DFT results

| formula | symmetry | system | functional | remark | result |
|---|---|---|---|---|---|
| Sr₃In₂P₄ | Pnnm, No. 58 | In_P, at (x, y, z) = (0.25, 0.83, 0), Wyckoff 4g | DD-RSH-CAM | - | transition level ε(4+/3+) measured from the VBM 0.11 eV; transition level ε(4+/3+) measured down from the CBM 1.33 eV; transition level ε(+/0) measured from the VBM 0.49 eV; transition level ε(+/0) measured down from the CBM 0.94 eV; transition level ε(0/−) measured from the VBM 0.81 eV; transition level ε(0/−) measured down from the CBM 0.62 eV |
| Y2Ga3Al2 | Cmcm | - | DFT-r2SCAN | - | Y 4d orbital occupancy per atom 2.1; yttrium 4d band centre (filled states only, Fermi level at zero) -2.21 eV; Ga 4s orbital occupancy per atom 1.0; gallium 4s band centre (filled states only, Fermi level at zero) -7.18 eV; Ga 4p orbital occupancy per atom 2.4; gallium 4p band centre (filled states only, Fermi level at zero) -3.12 eV |
| Ca₃Ir₂Cu₂Si₄ | Immm, No. 71 | - | DFT-r2SCAN | - | ρλ along the worst axis 76.4 ×10⁻¹⁶ Ω m² |
| H2SO4 | C2/c | - | r²SCAN+rVV10 | - | me* 0.55 m0 |
| TlNiInBr₆ | P312, No. 149 | - | r²SCAN+U+rVV10 | - | principal EFG component Vzz at the Tl site -5.84 ×10²¹ V/m²; quadrupole asymmetry parameter for thallium 0.00; principal EFG component Vzz at the Ni site 0.25 ×10²¹ V/m²; quadrupole asymmetry parameter for nickel 0.02; abs(CQ) for Ni 0.964 MHz; position of the highest-frequency peak in the nickel NQR spectrum 0.482 MHz |
| Ti8GaSb2 | C2/m | - | DFT-r2SCAN | - | density of states at the Fermi energy including spin-orbit interaction 0.52 per eV per atom |
| CdO | Pm-3m | - | DFT-r2SCAN | - | ε1 at 633 nm 6.9; imaginary relative permittivity (2nk) at 633 nm 3.3 |
| YScN2 | P3m1 | - | PET-OMat-S (machine-learned potential) | - | E_form -1.83 eV atom⁻¹ |
| Mg4ZrN4 | P-1 | at 300 K | DFT-r2SCAN | - | median mean free path of heat-carrying phonons 54 nm; median group velocity of heat-carrying phonons 4.6 km s⁻¹; median lifetime of heat-carrying phonons 10 ps |
| Sc₂SbTe | R3m, No. 160 | - | r²SCAN+rVV10 | - | ε1 at 633 nm 10; imaginary relative permittivity (2nk) at 633 nm 11 |
| BeCrN₂ | R3m, No. 160 | - | DFT-PBEsol | - | mean atomic volume 7.5 Å³/atom |
| Ba₄TiN₄ | P1̄, No. 2 | v_N, crystallographic site 2i, (x, y, z) = (0.08, 0.64, 0.14) | r²SCAN with HSE06 band edges | further charges may be stable | ZPL position for electron capture by a center of charge +2 0.97 eV; Franck–Condon shift for electron capture at charge +2 0.30 eV; mean phonon energy Eph for capture of an electron by the +2 charge state 43 meV; lower-bound Huang-Rhys factor for capture of an electron by the defect with charge +2 7.0; classical electron capture barrier for charge state +2 0.38 eV; luminescence peak if a centre of charge +2 captures an electron radiatively 0.67 eV |
| CeCuSi | P6₃/mmc, No. 194 | - | DFT-r2SCAN | - | free-carrier plasma frequency 1.80 eV; √⟨v_F²⟩ 2.35 ×10⁵ m/s; figure of merit ρ0λ 46.0 ×10⁻¹⁶ Ω m²; lowest Drude plasma frequency 0.86 eV; Drude plasma energy (maximum over directions) 2.12 eV; ρλ along the most favorable axis 35.0 ×10⁻¹⁶ Ω m² |
| Na₄PdTi₃S₈ | Pm, No. 6 | - | DFT-r2SCAN | - | Ti–S nearest-neighbor distance 2.41 Å; Pd–S nearest-neighbor distance 2.50 Å; Na–S nearest-neighbor distance 2.76 Å |
| Ti3W2O12 | Pbcn | - | DFT-r2SCAN | - | principal EFG component Vzz at the W site 5.04 ×10²¹ V/m²; quadrupole asymmetry parameter for tungsten 0.34 |
| HfIrPd2 | P4/mmm | - | DFT-r2SCAN | - | avg. Bader charge (Hf) 1.86 e; avg. Bader charge (Ir) -0.90 e; avg. Bader charge (Pd) -0.48 e |